First-principles data

crystal & symmetry & functional & result \\
\hline
O7 Pu2 Rb1 & Imma & DFT-r2SCAN & unit cell volume (40 atoms) 678.8 Å³ \\
Ga3 Ge2 Mg3 Ru1 & P$\bar{6}$2m & MACE-MPA-0 (machine-learned potential) & cell volume V 159.3 Å³; number of atoms in the cell 9 \\
C20H16Br4InS8Se8 & P-1 & rVV10 & conventional cell volume (114 atoms) 1821 Å³ \\
MgBe2AlN3 & P63mc & DFT-r2SCAN & unit-cell volume 117.7 Å³; number of formula units Z 2 \\
Ag1 Ge1 In1 S1 Te3 & P1 & PET-OMat-S (machine-learned potential) & cell volume (Z = 1) 230.7 Å³; volume per atom 32.96 Å³ \\
HfMn3 & P3m1 & DFT-PBEsol & cell volume (12 atoms) 155.4 Å³; volume per atom 12.95 Å³ \\
Si4 Ta3 Ti1 V4 & I4mm & DFT-PBEsol & unit cell volume 343.9 Å³; number of formula units Z 2 \\
Be2HgZnSe4 & Cm & DFT-HSE06 & unit-cell volume (16 atoms) 342.4 Å³ \\
LuMn2 & Cmcm & DFT-r2SCAN & conventional cell volume (Z = 8) 439.0 Å³ \\
Al6 Ga1 In1 N8 & Pm & DFT-PBEsol & unit cell volume (16 atoms) 178.4 Å³ \\
Ga2 Mg8 Pb1 Sn1 & I4/mmm & DFT (LDA) & unit cell volume (Z = 2) 557.6 Å³ \\
Ga1 In3 Sb4 & Pmm2 & PET-MAD-S 1.6 (machine-learned potential) & unit cell volume 267.2 Å³; number of formula units Z 1; volume per atom 33.40 Å³ \\
In2LuAlSe4S2 & P1 & MACE-MPA-0+D3(BJ) (machine-learned potential) & volume of the unit cell 229.7 Å³; number of formula units Z 1; volume per atom 22.97 Å³ \\
Ca3Pd3Sn8 & C2/m & DFT-r2SCAN & volume of the conventional unit cell (28 atoms) 672.0 Å³ \\
Na2ZnSiSe3S & Pc & r²SCAN+rVV10 & cell volume (Z = 2) 381.8 Å³ \\
Mg3 Sc1 & Fm$\bar{3}$m & DFT-r2SCAN & unit cell volume 359.0 Å³; number of atoms in the cell 16 \\